Q: What does HSE06 give for Cs2Np2SnSe6 (space group C2/m, monoclinic)?
A: The calculated least direct gap is 1.46 eV.

Q: What does HSE06 give for hafnium molybdate (space group P-3m1, trigonal)?
A: The calculated least direct gap is 4.87 eV.

Task: estimate the HSE06 result for Na3Cr3TiSe8 (space group R-3m, rhombohedral).
Answer: calculated least direct gap 1.20 eV

Task: estimate the HSE06 result for Ag2GaAlO4 (space group P-3m1, trigonal).
Answer: calculated least direct gap 3.79 eV and calculated band gap with spin-orbit coupling 2.41 eV

Q: What does HSE06 give for Rb3U2PuO9 (space group P-3m1, trigonal)?
A: The calculated least direct gap is 1.46 eV.

Q: What does r2SCAN+rVV10 give for Ba2Ca2Bi2O (space group I4/mmm, tetragonal)?
A: The calculated least direct gap is 0.65 eV and the calculated band gap with spin-orbit coupling is 0.10 eV.

Q: What does HSE06 give for Ag2BeGeS4 (space group I-4)?
A: The calculated least direct gap is 2.66 eV and the calculated band gap with spin-orbit coupling is 2.65 eV.

Task: estimate the HSE06 result for RbPd2O3 (space group R-3m, rhombohedral).
Answer: calculated least direct gap 2.15 eV, calculated band gap with spin-orbit coupling 1.75 eV and calculated least direct gap with spin-orbit coupling 2.14 eV

Q: What does HSE06+D3 give for ScClF2 (space group C2/m)?
A: The calculated least direct gap is 5.76 eV, the density is 2.86 g/cm³ and the energy above competing phases is 32 meV/atom.

Q: What does r2SCAN+rVV10 give for K2NaScBr6 (space group P2_1/c, monoclinic)?
A: The calculated least direct gap is 3.78 eV.

Q: What does PBE+U give for triclinic CuWO4 (space group P-1)?
A: The calculated least direct gap is 0.82 eV.

Q: What does HSE06 give for Sm3TbO6 (space group R-3) (remark: 4f levels left out)?
A: The calculated least direct gap is 5.43 eV.

Q: What does HSE06 give for CsSn (space group P-43n, cubic)?
A: The calculated least direct gap is 1.61 eV, the calculated band gap with spin-orbit coupling is 1.59 eV and the calculated least direct gap with spin-orbit coupling is 1.59 eV.

Q: What does HSE06 give for ReAlGe (space group I4mm, tetragonal)?
A: The calculated least direct gap is 1.12 eV and the calculated band gap with spin-orbit coupling is 0.43 eV.

Task: estimate the HSE06 result for Cr2Si2O7 (space group C2/m, monoclinic).
Answer: calculated least direct gap 4.72 eV

Q: What does HSE06 give for C4H16Cl2N8NiS4 (space group I4, tetragonal)?
A: The calculated least direct gap is 3.72 eV.

Task: estimate the HSE06 result for Tl2ScNpSe4 (space group P2/m).
Answer: calculated least direct gap 1.33 eV

Q: What does HSE06 give for SrAg2Se2 (space group R-3m, rhombohedral)?
A: The calculated least direct gap is 0.82 eV and the calculated band gap with spin-orbit coupling is 0.77 eV.

Q: What does HSE06 give for KCuMgS2 (space group P2/c, monoclinic)?
A: The calculated least direct gap is 3.71 eV and the calculated band gap with spin-orbit coupling is 3.63 eV.

As measured, MnTe (P63/mmc) has a smallest direct gap of 1.3 eV (NiAs type, approximate) and a band gap of 1.3 eV (NiAs type, bulk crystal).
Q: What does HSE06 give for alpha-manganese telluride (space group P6_3/mmc, hexagonal)?
A: The calculated least direct gap is 2.14 eV and the calculated band gap with spin-orbit coupling is 1.07 eV.

Task: estimate the HSE06 result for C12H17PS (space group P1, triclinic).
Answer: calculated least direct gap 4.44 eV and calculated band gap with spin-orbit coupling 4.41 eV

Q: What does HSE06 give for Nd3ErO6 (space group R-3, rhombohedral) (remark: 4f levels left out)?
A: The calculated least direct gap is 5.53 eV and the calculated band gap with spin-orbit coupling is 5.48 eV.

Task: estimate the HSE06 result for Sm3NiGaS7 (space group P6_3, hexagonal) (remark: 4f levels left out).
Answer: calculated least direct gap 3.00 eV

Q: What does r2SCAN+rVV10 give for MgGe2Se5 (space group P-1, triclinic)?
A: The calculated least direct gap is 0.11 eV.

Task: estimate the GW (G0W0@r2SCAN) result for MgBeSn2As4 (space group I-4, tetragonal).
Answer: calculated least direct gap 1.41 eV, quasiparticle weight at valence top 0.76, quasiparticle weight at conduction bottom 0.77, calculated band gap with spin-orbit coupling 1.31 eV and calculated least direct gap with spin-orbit coupling 1.31 eV

Q: What does r2SCAN+U give for NaMnP2O7 (space group P2_1, monoclinic)?
A: The calculated least direct gap is 1.64 eV.

Task: estimate the HSE06 result for Hg(AsF6)Br (space group P1, triclinic).
Answer: calculated least direct gap 3.34 eV, calculated band gap with spin-orbit coupling 3.05 eV and calculated least direct gap with spin-orbit coupling 3.26 eV

Q: What does MS2 give for O'3-sodium nickel oxide?
A: The calculated least direct gap is 0.94 eV.

Task: estimate the HSE06 result for BaIn2Se2S2 (space group Cccm).
Answer: calculated least direct gap 3.02 eV and calculated band gap with spin-orbit coupling 2.96 eV

Q: What does HSE06 give for Mg3MoN4 (space group I-43m, cubic)?
A: The calculated least direct gap is 2.03 eV and the density is 4.66 g/cm³.

Task: estimate the HSE06 result for Sc3Al5O12 (space group R-3, rhombohedral).
Answer: calculated least direct gap 6.37 eV

Q: What does r2SCAN0 give for clinopyroxene CaFeSi2O6?
A: The calculated least direct gap is 4.81 eV.